We ran r2SCAN on Ti₄In₃ (#191) and found that its electrons per atom (filled shells, Ti 3d) is 2.9, its band centre from the Fermi level (filled shells, Ti 3d) is -1.08 eV, its electrons per atom (filled shells, In 5s) is 1.0, its band centre from the Fermi level (filled shells, In 5s) is -6.51 eV, its electrons per atom (filled shells, In 5p) is 2.6 and its band centre from the Fermi level (filled shells, In 5p) is -3.32 eV.
When CaPdBi₃ (#38) is calculated with r2SCAN+rVV10, the electrons per atom (filled shells, Pd 4d) is 9.4, the band centre from the Fermi level (filled shells, Pd 4d) is -3.34 eV, the electrons per atom (filled shells, Bi 6s) is 1.9, the band centre from the Fermi level (filled shells, Bi 6s) is -10.92 eV, the electrons per atom (filled shells, Bi 6p) is 3.5 and the band centre from the Fermi level (filled shells, Bi 6p) is -2.65 eV.
We ran r2SCAN+rVV10 on Cs₂Au₃Sb₄ (#69) and found that its electrons per atom (filled shells, Cs 5p) is 6.0, its band centre from the Fermi level (filled shells, Cs 5p) is -9.80 eV, its electrons per atom (filled shells, Au 5d) is 9.6, its band centre from the Fermi level (filled shells, Au 5d) is -4.86 eV, its electrons per atom (filled shells, Sb 5s) is 1.8 and its band centre from the Fermi level (filled shells, Sb 5s) is -9.12 eV.
We ran r2SCAN+rVV10 on C₇H₉N₃S (#14) and found that its electrons per atom (filled shells, C 2p) is 2.7, its band centre from the valence band top (filled shells, C 2p) is -5.06 eV, its electrons per atom (filled shells, H 1s) is 0.6, its band centre from the valence band top (filled shells, H 1s) is -6.52 eV, its electrons per atom (filled shells, N 2p) is 3.7 and its band centre from the valence band top (filled shells, N 2p) is -5.55 eV.
We ran r2SCAN on AgPdO(AsO₄) (#15) and found that its electrons per atom (filled shells, Ag 4d) is 9.7, its band centre from the Fermi level (filled shells, Ag 4d) is -2.13 eV, its electrons per atom (filled shells, Pd 4d) is 7.9, its band centre from the Fermi level (filled shells, Pd 4d) is -4.28 eV, its electrons per atom (filled shells, As 4s) is 0.6 and its band centre from the Fermi level (filled shells, As 4s) is -10.57 eV.
We ran r2SCAN on Ti₂Co₁₂P₇ (#174) and found that its electrons per atom (filled shells, Ti 3d) is 3.0, its band centre from the Fermi level (filled shells, Ti 3d) is -2.45 eV, its electrons per atom (filled shells, Co 3d) is 7.9, its band centre from the Fermi level (filled shells, Co 3d) is -2.42 eV, its electrons per atom (filled shells, P 3p) is 3.7 and its band centre from the Fermi level (filled shells, P 3p) is -5.80 eV.
We ran r2SCAN+rVV10 on C₁₀H₂₄AlNO (#2) and found that its electrons per atom (filled shells, C 2p) is 3.2, its band centre from the valence band top (filled shells, C 2p) is -4.70 eV, its electrons per atom (filled shells, O 2p) is 4.7 and its band centre from the valence band top (filled shells, O 2p) is -5.23 eV.
We ran r2SCAN+rVV10 on SrPbSnBr6 (P42nm) and found that its electrons per atom (filled shells, Pb 6s) is 2.0, its band centre from the valence band top (filled shells, Pb 6s) is -6.99 eV, its electrons per atom (filled shells, Pb 6p) is 1.3, its electrons per atom (filled shells, Sn 5s) is 2.0, its band centre from the valence band top (filled shells, Sn 5s) is -4.94 eV and its electrons per atom (filled shells, Sn 5p) is 1.4.
When BaPtCuBi₂ (#11) is calculated with r2SCAN+rVV10, the electrons per atom (filled shells, Ba 5p) is 6.0, the band centre from the Fermi level (filled shells, Ba 5p) is -13.72 eV, the electrons per atom (filled shells, Pt 5d) is 9.2, the band centre from the Fermi level (filled shells, Pt 5d) is -3.22 eV, the electrons per atom (filled shells, Cu 3d) is 9.8 and the band centre from the Fermi level (filled shells, Cu 3d) is -2.75 eV.
When Li₂CaTa₂O₇ (#139) is calculated with r2SCAN, the electrons per atom (filled shells, Ta 5d) is 2.4, the band centre from the valence band top (filled shells, Ta 5d) is -4.01 eV, the electrons per atom (filled shells, O 2p) is 5.0 and the band centre from the valence band top (filled shells, O 2p) is -2.42 eV.
When LaRhSn (P-62m) is calculated with r2SCAN, the electrons per atom (filled shells, La 5d) is 2.2, the band centre from the Fermi level (filled shells, La 5d) is -2.31 eV, the electrons per atom (filled shells, La 4f) is 0.2, the band centre from the Fermi level (filled shells, La 4f) is -1.59 eV, the electrons per atom (filled shells, Rh 4d) is 8.4 and the band centre from the Fermi level (filled shells, Rh 4d) is -2.19 eV.
We ran r2SCAN+rVV10 on BaLaAgSe2S (Cmcm) and found that its electrons per atom (filled shells, Ag 4d) is 9.8, its band centre from the valence band top (filled shells, Ag 4d) is -3.66 eV, its electrons per atom (filled shells, Ba 5p) is 6.0, its band centre from the valence band top (filled shells, Ba 5p) is -12.52 eV, its electrons per atom (filled shells, La 5d) is 1.9 and its electrons per atom (filled shells, La 4f) is 0.2.